Formula; Symmetry; Functional; Result
RbPBr3; No. 2; r2SCAN+rVV10; "average atomic basin volume of rubidium from Bader analysis 28.2 Å³; average atomic basin volume of phosphorus from Bader analysis 20.9 Å³; average atomic basin volume of bromine from Bader analysis 39.3 Å³"
K2MgInCl6; No. 166; r2SCAN+rVV10; "average atomic basin volume of potassium from Bader analysis 23.3 Å³; average atomic basin volume of magnesium from Bader analysis 5.5 Å³; average atomic basin volume of indium from Bader analysis 22.3 Å³; average atomic basin volume of chlorine from Bader analysis 33.3 Å³"
SnSb2Te4; No. 166; r2SCAN+rVV10; "average atomic basin volume of tin from Bader analysis 25.1 Å³; average atomic basin volume of antimony from Bader analysis 26.1 Å³; average atomic basin volume of tellurium from Bader analysis 37.6 Å³"
RbGa(SeO4)2; C2/m; r2SCAN meta-GGA; "average atomic basin volume of rubidium from Bader analysis 26.5 Å³; average atomic basin volume of gallium from Bader analysis 6.8 Å³; average atomic basin volume of selenium from Bader analysis 8.3 Å³; average atomic basin volume of oxygen from Bader analysis 15.8 Å³"